## La2TeBr2 [No. 166]
r²SCAN+rVV10 results
cell volume V (hexagonal axes, Z = 3): 511.8 Å³

## Ag2HgGeTe2Se2 [C2]
r²SCAN+rVV10 results
cell volume V (16 atoms): 461.3 Å³

## Rb2BaMgF6 [No. 14]
r2SCAN meta-GGA results
cell volume V (20 atoms): 358.6 Å³

## AgSbAsO6 [No. 15]
r2SCAN meta-GGA results
cell volume V (36 atoms): 430.6 Å³

## In2GaAlO6 [No. 8]
r2SCAN meta-GGA results
cell volume V: 224.0 Å³
number of formula units Z: 2

## rutile zinc(II) fluoride [No. 136]
PBEsol+D3 results
cell volume V (6 atoms): 68.30 Å³

## YNbPd2Se5 [No. 14]
r²SCAN+rVV10 results
cell volume V: 1570 Å³
number of atoms in the cell: 72
volume per atom: 21.81 Å³

## VMoO5 [I4mm]
PET-OMAD-S (machine-learned potential) results
cell volume V: 228.0 Å³
number of atoms in the cell: 14
volume per atom: 16.28 Å³

## Sr2BiI [No. 166]
r2SCAN meta-GGA results
cell volume V (hexagonal axes, 12 atoms): 496.2 Å³

## thorium oxide difluoride (ThOF2) [No. 6]
r2SCAN meta-GGA results
cell volume V: 124.2 Å³
number of atoms in the cell: 8

## Au2InBi [No. 187]
DFT (PBEsol) results
cell volume V: 94.12 Å³
number of formula units Z: 1

## Na3La3Mo20S46 [No. 1]
r²SCAN+rVV10 results
cell volume V (Z = 1): 1392 Å³